Compound & Symmetry & Theory & Remark & Bulk over shear modulus & Longitudinal sound speed [km/s] & Transverse sound speed [km/s] & Mean sound speed [km/s] & Debye temperature [K] & Minimum lattice thermal conductivity [W/(m K)] \\
\hline
orthorhombic IrRh$_4$Fe & Pmmm, orthorhombic & r2SCAN & metallic, and in good metals electrons carry most of the heat & 2.14 & 5.68 & 3.05 & 3.41 & 424 & 1.1 \\
orthorhombic Pt$_2$Rh$_3$Mn$_3$ & Cmmm, orthorhombic & r2SCAN & metallic, and in good metals electrons carry most of the heat & 1.97 & 5.08 & 2.79 & 3.11 & 383 & 1.0 \\
YSc4Se5 & Immm & r2SCAN & metallic, and in good metals electrons carry most of the heat & 2.01 & 5.26 & 2.87 & 3.20 & 345 & 0.80 \\
monoclinic Cr$_2$W$_3$V$_4$ & C2/m, monoclinic & r2SCAN & metallic, and in good metals electrons carry most of the heat & 3.35 & 5.50 & 2.54 & 2.86 & 357 & 1.0 \\
tetragonal Pd$_5$GeP & P4/mmm, tetragonal & r2SCAN & metallic, and in good metals electrons carry most of the heat & 3.77 & 4.85 & 2.15 & 2.43 & 293 & 0.84 \\
monoclinic Pt$_2$Sr$_3$O$_6$ & C2/c, monoclinic & r2SCAN & - & 2.26 & 4.70 & 2.48 & 2.77 & 339 & 0.91 \\
tetragonal ordered Zr$_{0.5}$Ti$_{0.5}$NiCuAl & P$\bar{4}$m2, tetragonal & r2SCAN & metallic, and in good metals electrons carry most of the heat & 2.47 & 6.06 & 3.11 & 3.49 & 434 & 1.2 \\
monoclinic C$_4$H$_8$F$_2$O$_6$Pb$_2$S$_2$ & C2/c, monoclinic & r²SCAN+rVV10 & - & 3.17 & 3.72 & 1.75 & 1.97 & 265 & 0.82 \\
orthorhombic AuPd$_4$Te & Cmmm, orthorhombic & r2SCAN & metallic, and in good metals electrons carry most of the heat & 7.48 & 3.76 & 1.27 & 1.44 & 168 & 0.54 \\
FeB4 & Immm & r2SCAN & metallic, and in good metals electrons carry most of the heat & 1.29 & 11.3 & 6.95 & 7.66 & 1181 & 3.8 \\
Ag2TiTe3O12 & C2/m & r2SCAN & - & 1.61 & 6.74 & 3.93 & 4.36 & 533 & 1.4 \\
monoclinic RhCo$_3$As$_4$ & Pm, monoclinic & r2SCAN & metallic, and in good metals electrons carry most of the heat & 1.99 & 5.57 & 3.05 & 3.40 & 422 & 1.1 \\